{"compound": "SrLaGa4", "space_group": "P6/mmm", "system": "interstitial O", "method": "DFT-r2SCAN", "binding energy of one added O atom [eV]": 3.50, "volume that one added O atom takes up [Å³]": 5.6, "change of the cell's net moment with one O atom added [μB]": 0.00}
{"compound": "Sn2PbSSe2", "space_group": "I4/mmm, no. 139", "system": "(110)-oriented surface, 14.8 Å slab", "method": "DFT-HSE06", "theoretical band gap [eV]": 0.41}
{"compound": "potassium hexafluorophosphate (KPF6)", "space_group": "R-3, no. 148", "system": "+1.8% [0001]/[11-20] shear strain", "method": "GW (G0W0@r2SCAN)", "remark": "doubtful: the cell may not be fully relaxed", "theoretical band gap [eV]": 12.70}
{"compound": "ordered In0.75Ga0.25As0.25Sb0.75", "space_group": "Pm, no. 6", "method": "DFT-r2SCAN", "formation energy [eV per atom]": -0.26}
{"compound": "Mg3SnO (magnesium tin oxide)", "space_group": "Pm-3m, no. 221", "method": "DFT-r2SCAN", "density [g/cm³]": 4.200, "mean distance to the nearest neighbour [Å]": 2.353, "lattice constant a [Å]": 4.346, "mean distance from the Mg site to its 2 nearest neighbours [Å]": 2.173}
{"compound": "BaAl3Si (barium aluminum silicide)", "space_group": "P4/nmm, no. 129", "method": "the RPA on formation and cohesion (on r2SCAN's orbitals)", "formation energy by the RPA [eV per atom]": -0.31, "cohesive energy by the RPA [eV per atom]": 3.50}
{"compound": "LaTaN3", "space_group": "Cm", "system": "at 300 K", "method": "DFT-r2SCAN", "lattice thermal conductivity (a) [W/(m K)]": 5.8, "lattice thermal conductivity (b) [W/(m K)]": 10, "lattice thermal conductivity (c) [W/(m K)]": 5.2}
{"compound": "Ca-Mg-Zn compound CaMg3Zn8", "space_group": "P3m1, no. 156", "method": "DFT-r2SCAN", "mean Bader charge (Ca) [e]": 1.28, "mean Bader charge (Mg) [e]": 1.52, "mean Bader charge (Zn) [e]": -0.73}
{"compound": "CaMg4Ge2", "space_group": "P42/mnm", "method": "DFT-r2SCAN", "remark": "metallic, and in good metals electrons carry most of the heat", "bulk over shear modulus": 1.51, "longitudinal sound speed [km/s]": 5.59, "transverse sound speed [km/s]": 3.32, "mean sound speed [km/s]": 3.67, "Debye temperature [K]": 390, "minimum lattice thermal conductivity [W/(m K)]": 0.86}
{"compound": "Bi7O5F11", "space_group": "C2", "system": "holes", "method": "HSE06 + spin-orbit coupling", "remark": "The holes are so heavy that they may hop rather than move in bands, which the calculation assumes", "Seebeck coefficient at 600 K (doping 1e+18 per cm³) [μV/K]": 780, "Seebeck coefficient at 600 K (doping 1e+19 per cm³) [μV/K]": 582, "Seebeck coefficient at 600 K (doping 1e+20 per cm³) [μV/K]": 383, "Seebeck coefficient at 600 K (doping 1e+21 per cm³) [μV/K]": 178}
{"compound": "Fd-3m PrMg2(100) on Cmcm BaCu4S3(021)", "method": "r2SCAN+rVV10", "shortest distance across [Å]": 2.44, "interface dipole [eV]": -0.95}
{"compound": "La-Au-Zn-Al compound La2AuZn4Al3", "space_group": "P-4m2, no. 115", "method": "DFT-r2SCAN", "electrons per atom (filled shells, Zn 3d)": 9.9, "band centre from the Fermi level (filled shells, Zn 3d) [eV]": -7.42, "electrons per atom (filled shells, Al 3p)": 2.8, "band centre from the Fermi level (filled shells, Al 3p) [eV]": -2.42}
{"compound": "SrMgCoF6 (strontium magnesium cobalt fluoride)", "space_group": "P-31c, no. 163", "system": "(10-10)-oriented surface, outermost layer a half layer of Sr2F4, subsurface MgCo, from the bulk band edges", "method": "DFT-HSE06", "surface electron affinity [eV]": 1.51}
{"compound": "VAlB4", "space_group": "P6/mmm", "method": "DFT-r2SCAN", "mean Bader charge (V) [e]": 1.31, "mean Bader charge (Al) [e]": 2.37, "mean Bader charge (B) [e]": -0.92}
{"compound": "In0.125Ga0.875P/AlP on Al0.4375Ga0.5625P(001)", "method": "HSE06 + spin-orbit coupling", "electron barrier from the first layer into the second [eV]": -0.558, "hole barrier from the first layer into the second [eV]": 0.651, "theoretical first layer's gap [eV]": 2.131, "theoretical second layer's gap [eV]": 2.224}
{"compound": "C12H12NaO12Tb", "space_group": "C2221", "method": "r2SCAN+rVV10", "electrons per atom (filled shells, O 2p)": 4.8, "band centre from the valence band top (filled shells, O 2p) [eV]": -3.44}
{"compound": "Ti8C3ON4", "space_group": "R-3m", "method": "DFT-r2SCAN", "interband ε2 (0.5 eV)": 64, "interband ε2 (0.75 eV)": 46, "interband ε2 (1 eV)": 27, "interband ε2 (1.25 eV)": 12, "interband ε2 (1.5 eV)": 9.6, "interband ε2 (2 eV)": 5.9}
{"compound": "SnSe(010) [Cmcm]/CrN(100) heterojunction", "method": "r2SCAN+rVV10 with HSE06 band edges", "valence offset (film less substrate) [eV]": 0.46, "conduction offset (film less substrate) [eV]": -0.67}
{"compound": "HfNb3P6O24", "space_group": "R3, no. 146", "method": "DFT-r2SCAN", "net magnetic moment [μB per atom]": 0.03}
{"compound": "δ′-Ti2N", "space_group": "I41/amd", "method": "DFT-r2SCAN", "density [g/cm³]": 4.83, "energy above competing phases [meV/atom]": 15, "cohesive energy [eV/atom]": 6.15, "states at Fermi level [per eV per atom]": 0.40, "experimental value": "Ti2N (P42/mnm): density = 4.91 g/cm³ (X-ray density)"}
{"compound": "C12H21NO4", "space_group": "P1, no. 1", "method": "r2SCAN+rVV10", "nearest neighbours (H–N) [Å]": 1.02, "nearest neighbours (C–H) [Å]": 1.09, "nearest neighbours (C–O) [Å]": 1.19, "nearest neighbours (C–N) [Å]": 1.35}
{"compound": "GaAl2Sb3", "space_group": "Cc", "method": "DFT-r2SCAN", "remark": "signs depend on the cell's orientation", "second-harmonic coefficient (d33) [pm/V]": 128, "second-harmonic coefficient (d11) [pm/V]": -88.0, "second-harmonic coefficient (d12) [pm/V]": 87.7, "second-harmonic coefficient (d31) [pm/V]": -62.6, "second-harmonic coefficient (d32) [pm/V]": -62.2, "second-harmonic coefficient (d13) [pm/V]": 0.23}
{"compound": "Mg-Pd-Al compound Mg5PdAl", "space_group": "P4/mmm, no. 123", "method": "DFT-r2SCAN", "states at the Fermi level per eV per atom of its element (Pd 4d)": 0.073, "states at the Fermi level per eV per atom of its element (Al 3p)": 0.81}
{"compound": "ordered Y3PtTe1.5S0.5", "space_group": "C2/m, no. 12", "method": "r2SCAN+rVV10", "electrons per atom (filled shells, Y 4d)": 2.0, "band centre from the Fermi level (filled shells, Y 4d) [eV]": -3.01, "electrons per atom (filled shells, Pt 5d)": 8.9, "band centre from the Fermi level (filled shells, Pt 5d) [eV]": -3.85, "electrons per atom (filled shells, Te 5s)": 1.7, "band centre from the Fermi level (filled shells, Te 5s) [eV]": -12.13}